DFT results

We ran r2SCAN on DyPd₂Si₂ in I4/mmm, No. 139 and found that its rms Fermi velocity is 0.70 ×10⁶ m/s, its ħω_ln is 16 meV, its Allen–Dynes root-mean-square phonon frequency ω$_{2}$ is 23 meV, its product λ⟨ω²⟩ of electron-phonon coupling strength and mean-square phonon energy is 200 meV², its phonon energy at 50% of the integrated e-ph coupling strength λ is 13 meV and its highest phonon energy ħω_max is 57 meV.

When β-tantalum heminitride is calculated with r2SCAN, the rms Fermi velocity is 0.53 ×10⁶ m/s, the ħω_ln is 16 meV, the Allen–Dynes root-mean-square phonon frequency ω$_{2}$ is 24 meV, the product λ⟨ω²⟩ of electron-phonon coupling strength and mean-square phonon energy is 240 meV², the phonon energy at 50% of the integrated e-ph coupling strength λ is 15 meV and the highest phonon energy ħω_max is 78 meV.

We ran r2SCAN on Hf (hafnium metal) in P6/mmm, No. 191 and found that its rms Fermi velocity is 0.41 ×10⁶ m/s, its ħω_ln is 12 meV, its Allen–Dynes root-mean-square phonon frequency ω$_{2}$ is 13 meV, its product λ⟨ω²⟩ of electron-phonon coupling strength and mean-square phonon energy is 62 meV², its phonon energy at 50% of the integrated e-ph coupling strength λ is 12 meV and its highest phonon energy ħω_max is 20 meV.

We ran r2SCAN on strontium ruthenium boride (SrRu$_{2}$B$_{2}$) in I4/mmm, No. 139 and found that its rms Fermi velocity is 0.30 ×10⁶ m/s, its ħω_ln is 21 meV, its Allen–Dynes root-mean-square phonon frequency ω$_{2}$ is 32 meV, its product λ⟨ω²⟩ of electron-phonon coupling strength and mean-square phonon energy is 380 meV², its phonon energy at 50% of the integrated e-ph coupling strength λ is 20 meV and its highest phonon energy ħω_max is 88 meV.